Computed values

TbHo2BiO3 (terbium holmium bismuth oxide) in C2/m, No. 12 was studied in r²SCAN (remark: 4f moments left out), where its magnetic moment equals 0.00 μB/formula unit.
MoCo7 in P-6m2 was studied in PBEsol+SOC (remark: another spin order may be lower), where its magnetic moment equals 7.13 μB/formula unit.
MnSi (manganese silicide) in Pnma, No. 62 was studied in r²SCAN, where its net moment equals 0.00 μB/formula unit.
Within r²SCAN, Zr2PdAsTe2 in R-3m, No. 166 is found to have a total magnetic moment of 0.00 μB/formula unit.